First-principles data

Compound	Space group	Method	Result
LiSrPO$_4$	P6$_1$, no. 169	r2SCAN meta-GGA	cell volume V 531.7 Å³; number of atoms in the cell 42
SeS2	P1	r²SCAN+D3(BJ)	cell volume V 165.4 Å³; number of atoms in the cell 6
WAl$_3$	Pmm2, no. 25	BEEF-vdW	cell volume V 61.79 Å³; number of atoms in the cell 4
GaBP$_2$	R3m, no. 160	PET-OMAD-S (machine-learned potential)	cell volume V (hexagonal axes) 186.6 Å³; number of formula units Z 3